- FeCo2Ga (space group Fm-3m), +2.4% biaxial strain in the (001) plane: r²SCAN+SOC DOS within ~0.2 eV of EF 0.448 states/eV per atom, largest local magnetic moment (spin contribution) 2.938 Bohr magnetons, maximum magnitude of the site-projected orbital moment 0.041 Bohr magnetons
- PdCo2Mn (space group #156): HSE06 hybrid DFT DOS within ~0.2 eV of EF 0.275 states/eV per atom, spin polarization ratio near the Fermi energy -15.93 %, largest local magnetic moment (spin contribution) 3.976 Bohr magnetons
- Pt2Hf2Ca (space group #139): LDA (VWN) DOS within ~0.2 eV of EF 0.554 states/eV per atom
- beta′-RuTa, 8 GPa: BLYP DOS within ~0.2 eV of EF 1.070 states/eV per atom, ⟨vF⟩ 4.744 10⁵ m/s
- Al2Hf3, (100)-oriented slab, ca. 11 Å thick, outermost aluminum exchanged for tin: BEEF-vdW DOS within ~0.2 eV of EF 0.977 states/eV per atom
- aluminum diboride (space group #191): vdW-DF3-opt1 DOS within ~0.2 eV of EF 0.125 states/eV per atom
- Mn5Si (space group #65), 8 GPa: PBEsol+SOC DOS within ~0.2 eV of EF 1.200 states/eV per atom, largest local magnetic moment (spin contribution) 2.039 Bohr magnetons, maximum magnitude of the site-projected orbital moment 0.007 Bohr magnetons
- W3HfC2As2 (space group #156): r²SCAN+rVV10 DOS within ~0.2 eV of EF 0.437 states/eV per atom
- D03-ordered triiron aluminide, (111) plane strained biaxially by -1%: r2SCAN meta-GGA DOS within ~0.2 eV of EF 0.919 states/eV per atom, ⟨vF⟩ 3.048 10⁵ m/s, spin polarization ratio near the Fermi energy -63.51 %, largest local magnetic moment (spin contribution) 2.633 Bohr magnetons; vs experimental value: unstrained Fe3Al (Fm-3m): ordered moment = 2.14 μB (for Fe, Fe I site)
- AgOF (space group #12): DFT (PBEsol) DOS within ~0.2 eV of EF 0.738 states/eV per atom
- Ta3MoAsP3 (space group Amm2): r²SCAN+D3(BJ)-ATM DOS within ~0.2 eV of EF 0.363 states/eV per atom
- AlCuRhPt (space group #131): optPBE-vdW DOS within ~0.2 eV of EF 0.508 states/eV per atom
- FeMnSe2 (space group #115): r²SCAN+D3(BJ) DOS within ~0.2 eV of EF 0.474 states/eV per atom, ⟨vF⟩ 3.649 10⁵ m/s, spin polarization ratio near the Fermi energy 0.93 %, largest local magnetic moment (spin contribution) 2.773 Bohr magnetons
- AlV2TaNb2 (space group #12): DFT (PBEsol) DOS within ~0.2 eV of EF 0.939 states/eV per atom
- Ru3Ti5 (space group #123): WC DOS within ~0.2 eV of EF 0.727 states/eV per atom
- IrPtLaP2 (space group #119): HSE06 hybrid DFT DOS within ~0.2 eV of EF 0.542 states/eV per atom, C11 244.0 GPa, C12 133.8 GPa, C13 90.12 GPa, C33 151.5 GPa, C44 -15.81 GPa
- Nb3B2 (space group P4/mbm): DFT (PBEsol) DOS within ~0.2 eV of EF 0.284 states/eV per atom
- MnSr2O2Cl2 (space group #139), [001] axis strained uniaxially by +0.8%: DFT-LDA DOS within ~0.2 eV of EF 0.339 states/eV per atom, spin polarization ratio near the Fermi energy -73.47 %, largest local magnetic moment (spin contribution) 3.814 Bohr magnetons
- In4N3P (space group #160): r²SCAN+rVV10 DOS within ~0.2 eV of EF 0.078 states/eV per atom
- AlPd3AuNi (space group #187): DFT-LDA (remark: doubtful) DOS within ~0.2 eV of EF 0.496 states/eV per atom
- V6RhNi (space group Pm-3): r2SCAN meta-GGA DOS within ~0.2 eV of EF 1.002 states/eV per atom
- InCr4Mo (space group #216): r²SCAN+rVV10 DOS within ~0.2 eV of EF 0.588 states/eV per atom
- MoPSb (space group #36): DFT (PBEsol) DOS within ~0.2 eV of EF 0.220 states/eV per atom
- InRhNiHf (space group #216): DFT (PBEsol) DOS within ~0.2 eV of EF 0.667 states/eV per atom, ⟨vF⟩ 4.179 10⁵ m/s, arithmetic mean of the Voigt and Reuss shear moduli 46.43 GPa, Hill-averaged Young's modulus 128.1 GPa, C11 203.4 GPa, C12 163.3 GPa
- PtCo2 (space group #63), [100] axis strained uniaxially by -2.4%: HSE06 hybrid DFT DOS within ~0.2 eV of EF 0.321 states/eV per atom, spin polarization ratio near the Fermi energy -20.75 %, largest local magnetic moment (spin contribution) 2.225 Bohr magnetons
- Pd2SrSiAs (space group #107): HSE06 hybrid DFT DOS within ~0.2 eV of EF 0.344 states/eV per atom, arithmetic mean of the Voigt and Reuss shear moduli 47.49 GPa, Hill-averaged Young's modulus 123.0 GPa, C11 170.6 GPa, C12 46.99 GPa, C13 76.09 GPa
- Ag6YMg5 (space group #10), (001)-oriented surface, 21.3 Å slab: r2SCAN meta-GGA DOS within ~0.2 eV of EF 0.368 states/eV per atom
- BaPt3Cu2 (space group P6/mmm), -1.2% uniaxial strain along [0001]: mBEEF DOS within ~0.2 eV of EF 0.540 states/eV per atom
- Ni4Sr2GeSi (space group #164), (10-10)-oriented surface, 7.0 Å slab: HISS DOS within ~0.2 eV of EF 0.387 states/eV per atom
- Ru2SiP (space group #123): DFT (PBEsol) DOS within ~0.2 eV of EF 0.538 states/eV per atom, arithmetic mean of the Voigt and Reuss shear moduli 133.0 GPa, Hill-averaged Young's modulus 343.0 GPa, C11 451.5 GPa, C12 180.2 GPa, C13 184.2 GPa
- InIr7 (space group #225): WC (remark: doubtful) DOS within ~0.2 eV of EF 0.782 states/eV per atom
- CaAgCuSi2 (space group I-4m2), at 3 GPa: HISS DOS within ~0.2 eV of EF 0.234 states/eV per atom